Calculated properties

DFT (r2SCAN) gives Zn5Ti3 (Cmmm) a unit cell volume of 241.4 Å³ and a number of formula units Z of 2.
rVV10 gives Ga3In3S3Te2Se (P31m) a unit cell volume of 341.5 Å³ and a number of atoms in the cell of 12.
DFT (r2SCAN) predicts that BaSrBi2OSe4 (P21/m) has a cell volume V of 512.1 Å³ and a number of atoms in the cell of 18.
HISS gives C15 Cr2Nb (Fd-3m) a conventional cell volume of 320.7 Å³ and a number of atoms in the cell of 24.
r²SCAN+rVV10 predicts that perovskite ZrBaS3 (Pnma) has a unit-cell volume (Z = 4) of 497.2 Å³ and a volume per atom of 24.86 Å³.
optB86b-vdW gives TaTe4 (P4/mcc) a unit cell volume (Z = 2) of 294.6 Å³.
rigid-ion Morse (force field) gives TiGeO4 (I-4) (remark: doubtful) a unit cell volume of 264.2 Å³ and a number of atoms in the cell of 12.
DFT (r2SCAN) predicts that Cu2YGdO2Se2 (P4mm) has a cell volume of 132.2 Å³ and a number of atoms in the cell of 8.
HSE06+D3 gives XeF4 (I4/m) a unit cell volume (10 atoms) of 170.7 Å³.
DFT (r2SCAN) predicts that Sr4Zr3TiO12 (P-1) has a unit cell volume of 268.0 Å³ and a number of atoms in the cell of 20.
DFT (r2SCAN) gives TaRu3Si2 (P4/mmm) a unit cell volume of 80.56 Å³ and a number of formula units Z of 1.
DFT (r2SCAN) gives Sc2MgIn (Fm-3m) a volume of the conventional unit cell (Z = 4) of 358.2 Å³ and a volume per atom of 22.39 Å³.
PET-OMAD-S (machine-learned potential) gives InScYN3 (Cmmm) a unit cell volume (24 atoms) of 306.6 Å³.
hybrid DFT (HSE06) gives La12PdAuIn4 (P-62m) a volume of the unit cell of 582.7 Å³ and a number of formula units Z of 1.
DFT (LDA) gives AlGa2InSb4 (Fmm2) a unit cell volume of 932.4 Å³ and a number of formula units Z of 4.
hybrid DFT (HSE06) predicts that TaBiRa2O6 (R-3m) has a volume of the unit cell (hexagonal axes) of 988.2 Å³ and a number of formula units Z of 6.
DFT (r2SCAN) gives Zn2YLi2As2 (R-3m) a unit cell volume (hexagonal axes, Z = 3) of 361.6 Å³.
DFT (r2SCAN) predicts that Sc2Se2S (Fddd) has a volume of the unit cell (80 atoms) of 1857 Å³ and a volume per atom of 23.21 Å³.
DFT (PBEsol) gives CdO (F-43m) a cell volume of 130.6 Å³ and a number of formula units Z of 4.
DFT (PBE) predicts that Ir3LaGe2 (P6/mmm) has a unit cell volume of 109.0 Å³, a number of atoms in the cell of 6 and a volume per atom of 18.17 Å³.
DFT (r2SCAN) predicts that cubic GeTe (Fm-3m) has a volume of the unit cell (Z = 4) of 213.4 Å³.
PET-MAD-S 1.6 (machine-learned potential) gives Mo3TiCN3 (P3m1) a unit cell volume (8 atoms) of 80.54 Å³ and a volume per atom of 10.07 Å³.
DFT (r2SCAN) predicts that SnRh2Ca5 (I4/mcm) has a unit cell volume (Z = 4) of 869.1 Å³ and a volume per atom of 27.16 Å³.
DFT (r2SCAN) predicts that Mn2CeSi2 (I4/mmm) has a unit-cell volume of 177.6 Å³ and a number of formula units Z of 2.